Calculations on Ba2Zn2SiGa [P-6m2] with hybrid DFT (HSE06) yield a theoretical electronic band gap of 0.00 eV.
Calculations on ordered Mg0.75Hg0.25S0.5Te0.5 [P3m1] with OFR2 yield a theoretical electronic band gap of 0.77 eV.
Calculations on Ni2Mg3La3 [C2/m] with DFT (r2SCAN) yield a theoretical electronic band gap of 0.00 eV.
Calculations on EuCaCs2Sb2 [P-4m2] with hybrid DFT (HSE06) yield a theoretical electronic band gap of 2.01 eV.